Calculations on In2Sr (space group P63/mmc) with r2SCAN yield a bulk modulus K of 40 GPa.

Calculations on epsilon-Al8Fe5 with r2SCAN yield a D_calc of 4.81 g cm⁻³, an energy relative to the most stable decomposition products of 44 meV atom⁻¹, an atomisation energy per atom of 4.21 eV per atom and an electronic DOS g(E_F) of 0.39 per eV per atom.

With r2SCAN+rVV10, we obtain for CdCl6LiY (space group P-31c) a mean net atomic charge of Li from Bader analysis of 0.93 e, a mean net atomic charge of Y from Bader analysis of 2.19 e, a mean net atomic charge of Cd from Bader analysis of 1.22 e and a mean net atomic charge of Cl from Bader analysis of -0.72 e.

With HSE06, we obtain for an interstitial H atom in O12S3Sn2 (space group P-1) (remark: further charges may be stable) a (1+/1-) CTL above the VBM of 2.68 eV and a (1+/1-) CTL below the CBM of 1.94 eV.

Calculations on Nb6Sn6Y (space group P6/mmm) with r2SCAN yield an Y 4d partial density of states at the Fermi level per eV per Y atom of 0.11, a Nb 4d partial density of states at the Fermi level per eV per Nb atom of 0.27, a Sn 5s partial density of states at the Fermi level per eV per Sn atom of 0.009 and a Sn 5p partial density of states at the Fermi level per eV per Sn atom of 0.064.

With r2SCAN, we obtain for Ca3P4Rh4 (space group I-43m) an E_f of -1.0 eV per atom.

Measurements on Ni (Fm-3m) find a shear modulus of 76 GPa (electroformed), a Young's modulus of 205 GPa (fcc, polycrystal), a Poisson's ratio of 0.31 (fcc), a C11 of 246.5 GPa (fcc) and a C12 of 153 GPa (fcc, 300 K). Calculations on gamma-nickel with rVV10 yield an isotropic modulus of rigidity of 93.6 GPa, an orientation-averaged Young's modulus of 243 GPa, an isotropic transverse contraction ratio of 0.297, a c11 of 277 GPa, a c12 of 161 GPa and a c13 of 161 GPa.

Calculations on Ba2Te3 (space group P-1) with HSE06 + spin-orbit coupling yield a Seebeck coefficient at zero doping and 900 K with 1/τ(E) ∝ DOS(E) of -736 μV K⁻¹.

With r2SCAN, we obtain for Co4FeMn3 (space group P4/mmm) a volume dependence of the magnetic moment, ∂ln m/∂ln V of 0.31 and a bulk modulus of elasticity of 203 GPa.

With r2SCAN, we obtain for a neutral Ag-site vacancy (12-fold site) in Ag3AuS2 (space group C2/c) (24-atom supercell, referenced to the pure elements) an E_form of 0.6 eV.

Calculations on TlVO(SO4)2 (space group P212121) with r2SCAN yield a mean Bader atomic volume of thallium of 31.1 Å3, a mean Bader atomic volume of vanadium of 6.6 Å3, a mean Bader atomic volume of sulfur of 3.6 Å3 and a mean Bader atomic volume of oxygen of 15.5 Å3.

With PBEsol+DMFT, we obtain for Hf2MnSe4 (space group C2/m) a largest persistent d-electron local moment in the paramagnet of 3.952 Bohr magnetons and an instantaneous d-shell moment (maximum over sites) of 4.024 Bohr magnetons.

With r2SCAN, we obtain for BaCd2 (space group P6/mmm) (remark: doubtful: it relaxed to a cell whose proportions differ from the given one's by over 8%) a lowest optical phonon frequency at Γ (imaginary shown as negative) of 74.83 cm-1.

With HISS, we obtain for BaSeSrTe (space group R3m) a calculated E_gap of 2.7 eV.

Calculations on YCo2NiGa4 (space group R-3m) (-1.5% uniaxial strain along [0001], other dimensions held) with r2SCAN yield a mean nearest-neighbour distance of 2.478 Å, a shortest Y–X distance (X in the first shell) of 2.918 Å and a maximum distance from Y to its first-shell neighbors of 2.918 Å.

With HSE06, with r2SCAN's spin-orbit correction, we obtain for In2S7Sn3 (space group P21/m) a calculated band gap energy E_g of the photodiode material of 1.01 eV.